Simulation summary

* C14H14O3S [P-1]: r²SCAN+rVV10 unit-cell volume (Z = 2) 583.0 Å³, volume per atom 9.110 Å³
* Be3Zn3S4Te2 [P3m1, No. 156]: HSE06 unit cell volume 237.1 Å³, number of atoms in the cell 12
* ordered ZnSe0.5S1.5 [P21, No. 4]: r2SCAN volume of the unit cell (12 atoms) 220.7 Å³
* Co7Pt3 [C2/m, No. 12]: r2SCAN cell volume V (Z = 2) 248.8 Å³
* NbNi12Ga3 [P4/mmm, No. 123]: r2SCAN unit cell volume 180.8 Å³, number of formula units Z 1
* MgInI2Cl [P4/mmm, No. 123]: TPSSh unit cell volume (Z = 1) 164.9 Å³, volume per atom 32.98 Å³
* TaTiGe [I4/mmm, No. 139]: HSE06 volume of the conventional unit cell 193.2 Å³, number of formula units Z 4
* Cd4ZnSe4S [Cm, No. 8]: Stillinger-Weber (force field) cell volume 520.0 Å³, number of formula units Z 2
* rock-salt TiC [Fm-3m]: optB88-vdW volume of the unit cell 81.28 Å³, number of atoms in the cell 8
* MoSi5C6 [P3m1, No. 156]: PBEsol conventional cell volume (Z = 1) 128.6 Å³
* Pd8Sn3 [C2/m, No. 12]: PBEsol unit cell volume (Z = 2) 350.0 Å³
* TiO2 [P42/nmc]: vdW-DF-cx unit-cell volume (6 atoms) 58.28 Å³